DFT results

r2SCAN gives monoclinic Ca$_{3}$(AsO$_{4}$)$_{2}$ (tricalcium arsenate) (space group C2/m) a calculated bandgap energy of 4.27 eV. HSE06 gives the point defect Pb$_{\mathrm{Pt}}$ in A15 V$_{3}$Pt (space group Pm$\bar{3}$n) (substitution level 1/8) a ΔE$_{sub}$ of 2.98 eV.